First-principles data

- GdScReH6 [F-43m], element: H: a learned potential, harmonic, at constant volume, on a structure that the potential relaxed and DFT didn't harmonic vibrational heat capacity at T = 298 K using a machine-learning force field (MLFF) 118.8 J/(mol K)
- LaCoO3 [P-1]: PET-OMat, harmonic, at constant volume, on a structure that the potential relaxed and DFT didn't harmonic vibrational heat capacity at T = 298 K using a machine-learning force field (MLFF) 106.0 J/(mol K); vs measured: LaCoO3 (R-3c): heat capacity 106 J/(mol K) (298 K)
- HfIrGe [P-62m]: a learned potential, harmonic, at constant volume, on a structure that the potential relaxed and DFT didn't harmonic vibrational heat capacity at T = 298 K using a machine-learning force field (MLFF) 70.8 J/(mol K)
- YNiH3 [Cmcm], element: Ni: a learned potential, harmonic, at constant volume, on a structure that the potential relaxed and DFT didn't harmonic vibrational heat capacity at T = 298 K using a machine-learning force field (MLFF) 61.0 J/(mol K)
- NaBa3Nd2Zn12 [Imm2]: a learned potential, harmonic, at constant volume, on a structure that the potential relaxed and DFT didn't harmonic vibrational heat capacity at T = 298 K using a machine-learning force field (MLFF) 439 J/(mol K)
- Th6Pd5Au3 [R3]: PET-MAD, harmonic, at constant volume, on a structure that the potential relaxed and DFT didn't harmonic vibrational heat capacity at T = 298 K using a machine-learning force field (MLFF) 344 J/(mol K)
- Lu7Y2Pd6Cu [P4mm], element: Y: a learned potential, harmonic, at constant volume, on a structure that the potential relaxed and DFT didn't harmonic vibrational heat capacity at T = 298 K using a machine-learning force field (MLFF) 392 J/(mol K)
- Li2PdSi [F-43m], element: Si: a learned potential, harmonic, at constant volume, on a structure that the potential relaxed and DFT didn't harmonic vibrational heat capacity at T = 298 K using a machine-learning force field (MLFF) 84.0 J/(mol K)
- OsSbP [P21/c], element: Sb: a learned potential, harmonic, at constant volume, on a structure that the potential relaxed and DFT didn't harmonic vibrational heat capacity at T = 298 K using a machine-learning force field (MLFF) 66.9 J/(mol K)
- HfTa2SnH2 [P4_2/mmc], element: H: a learned potential, harmonic, at constant volume, on a structure that the potential relaxed and DFT didn't harmonic vibrational heat capacity at T = 298 K using a machine-learning force field (MLFF) 100.2 J/(mol K)
- CaAl [Pm-3m]: a learned potential, harmonic, at constant volume, on a structure that the potential relaxed and DFT didn't harmonic vibrational heat capacity at T = 298 K using a machine-learning force field (MLFF) 47.0 J/(mol K)
- Ca3Cu2N3 [I4/mmm]: PET-OMAD, harmonic, at constant volume, on a structure that the potential relaxed and DFT didn't harmonic vibrational heat capacity at T = 298 K using a machine-learning force field (MLFF) 168.0 J/(mol K)
- Y6Se5 [C2/m]: a learned potential, harmonic, at constant volume, on a structure that the potential relaxed and DFT didn't harmonic vibrational heat capacity at T = 298 K using a machine-learning force field (MLFF) 262 J/(mol K)
- ZrRuAs [P-62m]: a learned potential, harmonic, at constant volume, on a structure that the potential relaxed and DFT didn't harmonic vibrational heat capacity at T = 298 K using a machine-learning force field (MLFF) 69.9 J/(mol K)
- La2Cu [C2/m]: a learned potential, harmonic, at constant volume, on a structure that the potential relaxed and DFT didn't harmonic vibrational heat capacity at T = 298 K using a machine-learning force field (MLFF) 73.5 J/(mol K)
- Hf5Ge3Si [P6_3/mcm]: a learned potential, harmonic, at constant volume, on a structure that the potential relaxed and DFT didn't harmonic vibrational heat capacity at T = 298 K using a machine-learning force field (MLFF) 210.6 J/(mol K)